DFT (r2SCAN) run on NiRh₅Pt₄ (P4/mmm) finished: magnetic moment = 0.92 μB per formula unit
DFT (r2SCAN) run on Ti₅Ga₃ (I4/mcm) finished: magnetic moment = 4.1 μB per formula unit
r²SCAN+rVV10 run on Y₂ZrGeSe₆ (P2₁/m) finished: magnetic moment = 0.00 μB per formula unit
r²SCAN+rVV10 run on KHoS₂ (R-3m) (remark: 4f moments left out) finished: magnetic moment = 0.00 μB per formula unit